Simulation summary

Compound & Symmetry & Theory & Result \\
\hline
RbAg3S2 & P-3m1 & DFT-r2SCAN & pressure derivative of the average refractive index (dn/dP) 111.78 10⁻³ per GPa; maximum stress-optic coefficient 95.97 per TPa; Brillouin figure (n⁷p²/ρv)_max 1264.4 10⁻⁹ m² s/kg \\
TeO2 & P212121 & r²SCAN+rVV10 & pressure derivative of the average refractive index (dn/dP) 20.86 10⁻³ per GPa; maximum acousto-optical figure of merit n⁶p²/(ρv³) for longitudinal sound waves 56.6 10⁻¹⁵ s³/kg; Brillouin figure (n⁷p²/ρv)_max 1063.1 10⁻⁹ m² s/kg \\
SrBaNH & R3m, rhombohedral & r²SCAN+rVV10 & pressure derivative of the average refractive index (dn/dP) 21.85 10⁻³ per GPa; maximum stress-optic coefficient 28.97 per TPa; maximum acousto-optical figure of merit n⁶p²/(ρv³) for longitudinal sound waves 31.66 10⁻¹⁵ s³/kg; Brillouin figure (n⁷p²/ρv)_max 1360 10⁻⁹ m² s/kg \\
AgLiI$_2$ & I-42d, tetragonal & DFT-r2SCAN & pressure derivative of the average refractive index (dn/dP) 28.81 10⁻³ per GPa; maximum stress-optic coefficient 67.46 per TPa; maximum acousto-optical figure of merit n⁶p²/(ρv³) for longitudinal sound waves 41.24 10⁻¹⁵ s³/kg; Brillouin figure (n⁷p²/ρv)_max 428.2 10⁻⁹ m² s/kg \\
NiAs-type BaO & - & r²SCAN+rVV10 & pressure derivative of the average refractive index (dn/dP) 5.26 10⁻³ per GPa; maximum stress-optic coefficient 14.8 per TPa; maximum acousto-optical figure of merit n⁶p²/(ρv³) for longitudinal sound waves 3.03 10⁻¹⁵ s³/kg; Brillouin figure (n⁷p²/ρv)_max 117 10⁻⁹ m² s/kg \\
YbClF & P4/nmm, tetragonal & DFT-r2SCAN & pressure derivative of the average refractive index (dn/dP) 19.65 10⁻³ per GPa; maximum stress-optic coefficient 13.52 per TPa; maximum acousto-optical figure of merit n⁶p²/(ρv³) for longitudinal sound waves 33.4 10⁻¹⁵ s³/kg \\
Pb$_4$SeBr$_6$ & Cm, monoclinic & DFT-r2SCAN & pressure derivative of the average refractive index (dn/dP) 69.64 10⁻³ per GPa; maximum stress-optic coefficient 168.32 per TPa; maximum acousto-optical figure of merit n⁶p²/(ρv³) for longitudinal sound waves 487.54 10⁻¹⁵ s³/kg; Brillouin figure (n⁷p²/ρv)_max 1617.5 10⁻⁹ m² s/kg \\